Simulation summary

Q: What does DFT (r2SCAN) give for AlBiSe2 [C2/c]?
A: The volume of the conventional unit cell (Z = 4) is 403.1 Å³.